Computed values

Task: estimate the PBEsol+DMFT result for SnV4CGe4 in I-4m2.
Answer: calculated energy band gap 0.00 eV

Task: estimate the r²SCAN result for Fe3ZnC in R-3m.
Answer: Fe root mean square displacement (1D RMSD) at 298 K 0.070 angstrom, Zn root mean square displacement (1D RMSD) at 298 K 0.081 angstrom and C root mean square displacement (1D RMSD) at 298 K 0.063 angstrom

Q: What does r2SCAN, for the best-conducting or the mean polarisation give for TiNiP2 in P63/mmc (remark: above a zero of ε1 at 1.54 eV that is too damped to count)?
A: The lowest plasmon energy (best-conducting or mean polarization) is 21.03 eV.

Q: What does r2SCAN with HSE06 band edges give for a S-on-Zn antisite defect in ordered Mg0.75Zn0.25S in P-43m (in the growth that favours it most)?
A: The charge-state -3 formation energy (E_F at the VB maximum) is 11.80 eV and the charge-state -4 formation energy (E_F at the VB maximum) is 15.97 eV.